When SrLaCuSe₃ (strontium lanthanum copper selenide) [#63] is calculated with r²SCAN+rVV10, the bulk modulus is 49 GPa. When intermetallic Sn₅Bi [#191] is calculated with DFT (r2SCAN), the bulk modulus is 52 GPa. We ran DFT (r2SCAN) on intermetallic Hf₂Pt₃Zn [#99] and found that its bulk modulus is 184 GPa. We ran DFT (r2SCAN) on CoMn2FeN4 [I-4] and found that its bulk modulus is 168 GPa. When SnGe₂Si₅ [#111] is calculated with PET-OMAD-S (machine-learned potential), the bulk modulus is 74 GPa. We ran DFT (r2SCAN) on CaLaAl₃O₇ (calcium lanthanum aluminum oxide) [#4] and found that its bulk modulus is 119 GPa. We ran DFT (r2SCAN) on Ba2MgUO6 [Fm-3m] and found that its bulk modulus is 116 GPa. We ran DFT (r2SCAN) on Ti2MnCo3 [Cmmm] and found that its bulk modulus is 165 GPa. We ran DFT (r2SCAN) on MgGaGeN3 [Cm] and found that its bulk modulus is 170 GPa. We ran r²SCAN+rVV10 on LiSi₃As₃ [#55] and found that its bulk modulus is 38 GPa. When Li₂PdCl₄ (lithium palladium chloride) [#64] is calculated with DFT (r2SCAN), the bulk modulus is 25 GPa. When MnRh4In3 [P4/mmm] is calculated with DFT (r2SCAN), the bulk modulus is 173 GPa. When InAlSb₂ (indium aluminum antimonide) [#33] is calculated with r²SCAN+rVV10, the bulk modulus is 51 GPa. When K₄CaAl₂H₁₂ (potassium calcium aluminum hydride) [#166] is calculated with DFT (r2SCAN), the bulk modulus is 26 GPa. We ran DFT (r2SCAN) on TaRu16Si15 [P4/mmm] and found that its bulk modulus is 278 GPa. When ScTi₁₄FeC₁₅H [#119] is calculated with DFT (PBEsol), the bulk modulus is 249 GPa.